Crystal  Space group  Functional  Remark  Total magnetic moment per formula unit [μB]
GaAlSb$_2$  R3m  r2SCAN+rVV10  -  0.00
NaLiMnTe2  P3m1  r2SCAN  -  0.00
Tl$_2$NiMnBr$_6$  P2$_1$/c  r2SCAN+U+rVV10  -  3.0
BaCuP$_7$  P2$_1$  r2SCAN  -  0.00
SrCaInTaO$_6$  Pc  r2SCAN  -  0.00
URh2Ge2 (uranium rhodium germanide)  I4/mmm, tetragonal  OFR2  -  0.00
Ag2UF6 (silver uranium fluoride)  P-62m, hexagonal  PBEsol  another spin order may be lower  2.00
Rh$_3$Co$_4$  R$\bar{3}$m  PBEsol  another spin order may be lower  8.08